| formula | space group | case | functional | remark | result |
|---|---|---|---|---|---|
| hexagonal gallium nitride | - | lithium–indium defect pair (Li_i–In_Ga) | HSE06 | - | pairing energy (positive = bound) for EF at the VBM 0.07 eV; pairing energy (positive = bound) for EF at midgap 0.07 eV; pairing energy (positive = bound) for EF at the CBM 0.07 eV; pairing energy (positive = bound) for neutral defects 0.07 eV |
| 2H-tungsten disulfide | P6_3/mmc | hydrogen–hydrogen defect pair (H_i–H_i) | HSE06 | - | pairing energy (positive = bound) for H_i⁰ + H_i⁰ ⇌ (H_i–H_i)⁰ 2.81 eV |
| monoclinic gallium oxide | - | silicon–calcium defect pair (Si_Ga–Ca_Ga) | PBE0 | - | pairing energy (positive = bound) for Ca_Ga⁰ + Si_Ga⁺¹ ⇌ (Ca_Ga–Si_Ga)⁺¹ 0.35 eV; pairing energy (positive = bound) for Ca_Ga⁻¹ + Si_Ga⁺¹ ⇌ (Ca_Ga–Si_Ga)⁰ 0.62 eV |
| alpha-quartz silica | P3_221 | gallium–carbon defect pair (Ga_Si–C_O) | HSE06 | C_O–Ga_Si(+3) can rearrange into a lower defect; C_O–Ga_Si(+3) may not be converged; C_O–Ga_Si can rearrange into a lower defect; the host may rearrange around C_O–Ga_Si(+3) | pairing energy (positive = bound) for EF at the VBM 6.16 eV |